Computed values

According to r²SCAN, orthorhombic BrCl<sub>3</sub>PbSr in Pmm2 (remark: doubtful: the cell and its end members may not have kept one structure) has an energy of mixing from SrPbCl4 and SrPbBr4 in the P4/mmm structure of 8.842 meV/atom. At the r²SCAN level, monoclinic Cl<sub>2</sub>CuO<sub>6</sub>Se<sub>2</sub>Sr<sub>2</sub> in P2<sub>1</sub>/c shows a volume of 16.3 Å³ per atom. According to PBEsol+DMFT, tetragonal N<sub>3</sub>Ti<sub>2</sub>W<sub>2</sub> in I4/mmm has a largest lasting moment of a d shell in the paramagnet of 0.063 μB, a largest instantaneous moment of a d shell of 1.465 μB and a mass enhancement of the quasiparticles of 1.099. At the r2SCAN with HSE06 band edges level, the F vacancy in tetragonal CaCuFS in P4/nmm (under the most favorable growth conditions for the defect) shows a formation energy with Fermi level at valence band top (charge +1) of 0.48 eV, a formation energy with Fermi level at valence band top (charge 0) of 2.58 eV and a formation energy with Fermi level at valence band top (charge -1) of 5.91 eV. According to r²SCAN, CsPdCr2O8 in P-3 has a formation energy of -1.60 eV per atom. At the r²SCAN level, rhombohedral EuO<sub>24</sub>P<sub>6</sub>Zr<sub>4</sub> in R-3 shows a mean Bader charge (Eu) of 1.73 e, a mean Bader charge (Zr) of 2.82 e, a mean Bader charge (P) of 3.91 e and a mean Bader charge (O) of -1.52 e. According to r²SCAN, monoclinic MgO<sub>3</sub>Zn<sub>2</sub> in Cc (T = 300 K) has a lattice thermal conductivity (a) of 28 W/(m K), a lattice thermal conductivity (b) of 23 W/(m K) and a lattice thermal conductivity (c) of 29 W/(m K). According to r2SCAN with HSE06 band edges, the Rb vacancy in monoclinic LiMoO<sub>4</sub>Rb in Cc (remark: further charges may be stable) has a unpaired electrons (charge 0) of 1 and a unpaired electrons (charge -1) of 0.00. According to r2SCAN+rVV10, rhombohedral NiPS<sub>3</sub> in R-3 has a bulk modulus of 40 GPa. At the r²SCAN level, the (001) surface of CrFeB4 in Pmmn shows a surface energy of 2.75 J/m². At the B3LYP level, rock-salt MnO in Fm-3m (geometry optimized at the r²SCAN+U level) shows a theoretical least direct gap of 4.01 eV. According to HSE06+BSE, monoclinic C<sub>3</sub>IN in P2<sub>1</sub>/m (under 3 GPa pressure) has a binding energy of the lowest direct exciton of 1.201 eV and a refractive index at 589 nm with excitons of 2.433. At the HSE06 level, triclinic BrLuMoO<sub>4</sub> in P-1 (+0.8% uniaxial strain parallel to [001]) shows a lowest optical phonon at the zone centre (negative if imaginary) of 52.03 cm⁻¹. According to r²SCAN, tetragonal Mg<sub>3</sub>Pd<sub>12</sub>Zr in P4/mmm has an electrons per atom (filled shells, Zr 4d) of 2.8, a band centre from the Fermi level (filled shells, Zr 4d) of -3.09 eV, an electrons per atom (filled shells, Pd 4d) of 9.4 and a band centre from the Fermi level (filled shells, Pd 4d) of -2.66 eV. At the r²SCAN level, La2Au3GaAl4 in P-4m2 shows a plasma energy of 4.8 eV, a root mean square Fermi speed of 0.72 ×10⁶ m/s, a states of both spins at Fermi level of 0.35 per eV per atom, an electron phonon coupling lambda of 0.36, a transport electron phonon coupling of 0.37 and a phonon energy below which half of the transport coupling lies of 11 meV. According to r²SCAN, monoclinic Fe<sub>3</sub>Ni<sub>4</sub>Zr<sub>2</sub> in C2/m has a formation energy of -0.25 eV per atom.